formula  space group  theory  result
monoclinic ScSeO$_4$  No. 7  r2SCAN shifted to the HSE06 gap  refractive index at 589 nm in a direction 50° from the a axis 1.86; refractive index for 589 nm light polarised parallel to the b-axis 1.87; refractive index at 21° from [001] at a wavelength of 589 nm 1.90
monoclinic SrVO$_2$(PO$_4$)  No. 14  r2SCAN shifted to the HSE06 gap  refractive index at 39° from [001] at a wavelength of 589 nm 1.88; refractive index at 589 nm in a direction 40° from the a axis 1.97; refractive index for 589 nm light polarised parallel to the b-axis 2.02
monoclinic NaAsS$_2$  No. 14  r2SCAN shifted to the HSE06 gap  refractive index at 589 nm in a direction 17° from the a axis 2.53; refractive index for 589 nm light polarised parallel to the b-axis 2.69; refractive index at 17° from [001] at a wavelength of 589 nm 2.88
monoclinic NaBaSbSe$_3$  No. 14  r2SCAN+rVV10 shifted to the HSE06 gap  refractive index at 3° from [001] at a wavelength of 589 nm 2.63; refractive index for 589 nm light polarised parallel to the b-axis 2.83; n (λ = 589 nm, E nearly ⊥ bc) 3.03
Cr2S2ICl  Pmm2  r2SCAN+rVV10 shifted to the HSE06 gap  refractive index n$_a$ at 589 nm 3.10; refractive index for 589 nm light polarised parallel to the b-axis 3.24; refractive index n in the crystallographic c direction at λ = 589 nm 2.79
monoclinic Li$_2$DyYS$_4$  No. 10  r2SCAN shifted to the HSE06 gap  refractive index at 589 nm normal to the bc plane 2.36; refractive index n in the crystallographic c direction at λ = 589 nm 2.47; refractive index for 589 nm light polarised parallel to the b-axis 2.47
Rb3PbGe2Cl9  P-3m1  r2SCAN+rVV10 shifted to the HSE06 gap  ordinary-ray index of refraction at a wavelength of 589 nm 2.42; refractive index n in the crystallographic c direction at λ = 589 nm 2.44
tetragonal K$_2$Li$_2$TiSe$_4$  No. 121  r2SCAN+rVV10 shifted to the HSE06 gap  ordinary-ray index of refraction at a wavelength of 589 nm 2.09; refractive index n in the crystallographic c direction at λ = 589 nm 2.03
wadeite-type Rb$_2$HfSi$_3$O$_9$  -  r2SCAN shifted to the HSE06 gap  ordinary-ray index of refraction at a wavelength of 589 nm 1.64; refractive index n in the crystallographic c direction at λ = 589 nm 1.66
orthorhombic LuSeAt  No. 59  r2SCAN shifted to the HSE06 gap + SOC  refractive index n$_a$ at 589 nm 2.79; refractive index for 589 nm light polarised parallel to the b-axis 2.61; refractive index n in the crystallographic c direction at λ = 589 nm 2.54
monoclinic ordered Rb$_{0.5}$K$_{1.5}$AgBi  No. 6  r2SCAN shifted to the HSE06 gap + SOC  refractive index at 589 nm in a direction 35° from the a axis 2.87; refractive index for 589 nm light polarised parallel to the b-axis 3.62; refractive index at 48° from [001] at a wavelength of 589 nm 4.50
tetragonal K$_2$CuCdF$_6$  No. 123  r2SCAN shifted to the HSE06 gap  ordinary-ray index of refraction at a wavelength of 589 nm 1.49; refractive index n in the crystallographic c direction at λ = 589 nm 1.45
triclinic ordered Na$_{2.5}$Li$_{0.5}$CoCO$_7$P  No. 1  r2SCAN+U shifted to the HSE06 gap  refractive index at 589 nm nearly normal to the ac plane 1.57; refractive index at 589 nm in a direction 5° from the a axis 1.62; refractive index at 4° from [001] at a wavelength of 589 nm 1.65
orthorhombic Li$_2$LaTcN$_4$  No. 31  r2SCAN shifted to the HSE06 gap  refractive index n$_a$ at 589 nm 3.05; refractive index for 589 nm light polarised parallel to the b-axis 2.83; refractive index n in the crystallographic c direction at λ = 589 nm 2.86
Cs4B9S9  P-1  r2SCAN shifted to the HSE06 gap  refractive index at 589 nm in a direction 18° from the b axis 1.97; refractive index at 589 nm in a direction 34° from the a axis 1.98; refractive index at 44° from [001] at a wavelength of 589 nm 1.99
triclinic CeCoCl$_6$  No. 2  r2SCAN+U+rVV10 shifted to the HSE06 gap  refractive index at 589 nm in a direction 30° from the b axis 2.00; refractive index at 44° from [001] at a wavelength of 589 nm 2.19; refractive index at 46° from [001] at a wavelength of 589 nm 2.21
SrSnF6  R-3m  r2SCAN shifted to the HSE06 gap  ordinary-ray index of refraction at a wavelength of 589 nm 1.48; refractive index n in the crystallographic c direction at λ = 589 nm 1.51
Bi2GeSe4  R3m  r2SCAN+rVV10 shifted to the HSE06 gap  ordinary-ray index of refraction at a wavelength of 589 nm 5.51; refractive index n in the crystallographic c direction at λ = 589 nm 5.26
monoclinic Pd$_2$As$_2$O$_7$  No. 12  r2SCAN shifted to the HSE06 gap  refractive index at 28° from [001] at a wavelength of 589 nm 1.87; refractive index at 589 nm in a direction 53° from the a axis 2.26; refractive index for 589 nm light polarised parallel to the b-axis 2.27
orthorhombic BaThBr$_6$  No. 51  r2SCAN+rVV10 shifted to the HSE06 gap  refractive index n$_a$ at 589 nm 2.08; refractive index for 589 nm light polarised parallel to the b-axis 2.12; refractive index n in the crystallographic c direction at λ = 589 nm 2.06
monoclinic C$_8$H$_{12}$CuN$_4$O$_6$V$_2$  No. 14  r2SCAN+rVV10 shifted to the HSE06 gap  refractive index at 24° from [001] at a wavelength of 589 nm 1.82; refractive index for 589 nm light polarised parallel to the b-axis 1.86; refractive index at 589 nm in a direction 54° from the a axis 1.99
monoclinic KLiCdO$_2$  No. 12  r2SCAN shifted to the HSE06 gap  refractive index at 14° from [001] at a wavelength of 589 nm 1.83; refractive index for 589 nm light polarised parallel to the b-axis 1.96; refractive index at 589 nm in a direction 24° from the a axis 1.99
Sr4Bi2S  I4/mmm  r2SCAN+rVV10 shifted to the HSE06 gap  ordinary-ray index of refraction at a wavelength of 589 nm 3.56; refractive index n in the crystallographic c direction at λ = 589 nm 3.62
C3H5N3O5Sr  Ima2  r2SCAN+rVV10 shifted to the HSE06 gap  refractive index n$_a$ at 589 nm 1.82; refractive index for 589 nm light polarised parallel to the b-axis 1.87; refractive index n in the crystallographic c direction at λ = 589 nm 1.56